When AuIn (Cmcm) is calculated with r²SCAN, the elastic constant C11 is 89.3 GPa, the elastic constant C12 is 54.5 GPa, the elastic constant C13 is 79.8 GPa, the elastic constant C22 is 134 GPa, the elastic constant C23 is 85.2 GPa and the elastic constant C33 is 129 GPa.
When Zr2Ni3P3 (Pnma) is calculated with r²SCAN, the elastic constant C44 is 96.7 GPa, the elastic constant C55 is 88.3 GPa and the elastic constant C66 is 130 GPa.
We ran r2SCAN+rVV10 on Th3P4-type Nd3Te4 and found that its elastic constant C11 is 92.5 GPa.
When Zr2NiN (Cmcm) is calculated with r²SCAN, the elastic constant C11 is 303 GPa, the elastic constant C12 is 123 GPa, the elastic constant C13 is 104 GPa, the elastic constant C22 is 258 GPa, the elastic constant C23 is 146 GPa and the elastic constant C33 is 352 GPa.
We ran r²SCAN on Mg2Zr2Rh3 (R-3m) and found that its elastic constant C11 is 200 GPa, its elastic constant C12 is 88.5 GPa, its elastic constant C13 is 72.7 GPa, its elastic constant C33 is 152 GPa, its elastic constant C44 is 39.3 GPa and its elastic constant C14 is 18.7 GPa.
We ran r²SCAN on Sr7Pt3 (Pnma) and found that its elastic constant C11 is 56.2 GPa, its elastic constant C12 is 19.8 GPa, its elastic constant C13 is 24.5 GPa, its elastic constant C22 is 42.2 GPa, its elastic constant C23 is 17.8 GPa and its elastic constant C33 is 49.2 GPa.
We ran r²SCAN on HfTa3Ga2 (Fmm2) and found that its elastic constant C11 is 337 GPa, its elastic constant C12 is 98.8 GPa, its elastic constant C13 is 114 GPa, its elastic constant C22 is 341 GPa, its elastic constant C23 is 105 GPa and its elastic constant C33 is 329 GPa.
We ran r²SCAN on MnCu4 (I4/m) and found that its elastic constant C16 is -26.3 GPa.